Compound, Symmetry, Method, Result
Mg2FeTa2O8, C2/c, r2SCAN+U, theoretical density 6.74 g/cm3; formation energy with respect to competing phases 12 meV atom⁻¹
NaPaTiO5, C2/c, DFT (r2SCAN), Ti-site V_zz 2.39 ×10²¹ V/m²; (V_xx − V_yy)/V_zz at the Ti site 0.65; magnitude of e²qQ/h at the Ti site 14.3 MHz; highest Ti NQR frequency 2.92 MHz
UVC2, Pnma, DFT (r2SCAN), 450 nm reflectance 47 %; 550 nm reflectance 46 %; 633 nm reflectance 48 %; 650 nm reflectance 49 %
Ti3SnH, Pm-3m, DFT (r2SCAN), H-site V_zz 0.01 ×10²¹ V/m²